First-principles data

With r2SCAN, we obtain for HfPd$_{12}$Al$_{3}$ in P4/mmm a unit cell volume (16 atoms) of 237.6 Å³ and a volume per atom of 14.85 Å³.
Calculations on NbMo$_{2}$Cu in P4/mmm with HSE06 yield a volume of the conventional unit cell of 60.37 Å³ and a number of atoms in the cell of 4.
Calculations on Co8GeSi3 in Pm with PBEsol yield a unit cell volume (12 atoms) of 125.5 Å³.
Calculations on HfSnO$_{4}$ in Cmmm with PW91 yield a volume of the unit cell of 154.7 Å³, a number of atoms in the cell of 12 and a volume per atom of 12.89 Å³.
Calculations on Ag$_{3}$Al$_{5}$ in P2/m with PBEsol yield a volume of the unit cell of 130.2 Å³, a number of formula units Z of 1 and a volume per atom of 16.28 Å³.
Calculations on MgGa₂SeSTe₂ in P1 with BEEF-vdW yield a cell volume V of 205.0 Å³ and a number of formula units Z of 1.
With r2SCAN, we obtain for Li$_{3}$NiO$_{3}$ in P4$_{2}$/mnm a unit cell volume (28 atoms) of 266.0 Å³.
Calculations on Ca$_{8}$Zn$_{6}$CdIn in Cmmm with r2SCAN yield a cell volume (32 atoms) of 813.4 Å³.
With r2SCAN, we obtain for La4Zn3O9 in Pnma a unit cell volume (64 atoms) of 890.2 Å³.
Calculations on orthorhombic praseodymium cobaltate with r2SCAN yield a conventional cell volume of 217.8 Å³, a number of atoms in the cell of 20 and a volume per atom of 10.89 Å³.
Calculations on WSO$_{6}$ in Cmmm with PBEsol yield a cell volume (Z = 6) of 573.1 Å³ and a volume per atom of 11.94 Å³.
With r2SCAN, we obtain for VFe2Be in Fm-3m a unit cell volume (16 atoms) of 163.0 Å³.
Calculations on LaVI$_{5}$O$_{16}$ in P2$_{1}$/c with HSE06 yield a unit cell volume of 1446 Å³ and a number of atoms in the cell of 92.
With r2SCAN+rVV10, we obtain for NaAg$_{2}$AsCl$_{6}$ in R3 a unit cell volume (hexagonal axes, 30 atoms) of 705.3 Å³ and a volume per atom of 23.51 Å³.
With SevenNet-0 (machine-learned potential), we obtain for CoSn in Pm-3m a conventional cell volume (Z = 1) of 30.99 Å³ and a volume per atom of 15.49 Å³.
Calculations on ordered Sc$_{0.6}$In$_{0.2}$Al$_{0.2}$N in R3m with SevenNet-0 (machine-learned potential) yield a cell volume (hexagonal axes, 30 atoms) of 333.1 Å³.